CsRbSnSe3 (cesium rubidium tin selenide) in C2/m, monoclinic / r2SCAN+rVV10 shifted to the HSE06 gap / refractive index along the b axis at 589 nm: 2.18 / refractive index at 589 nm normal to the bc plane: 2.27 / real part of the refractive index for E ∥ c at 589 nm: 2.29
MgIn2F4 in C2/c / r2SCAN shifted to the HSE06 gap / refractive index along the b axis at 589 nm: 2.15 / refractive index at 589 nm at 42° to the c axis: 2.25 / RI at 589 nm (vibration direction 39° from a): 2.84
Tl2PbTcCl8 (thallium lead technetium chloride) in P-1, triclinic / r2SCAN+rVV10 shifted to the HSE06 gap / RI at 589 nm (vibration direction 34° from a): 2.18 / refractive index at 589 nm for light polarized at 33° to b: 2.43 / refractive index at 589 nm at 27° to the c axis: 2.45
Sr2Ag2US6 (strontium silver uranium sulfide) in C2/m, monoclinic / r2SCAN+rVV10 shifted to the HSE06 gap / RI at 589 nm (vibration direction 27° from a): 2.71 / refractive index along the b axis at 589 nm: 3.09 / refractive index at 589 nm at 14° to the c axis: 3.48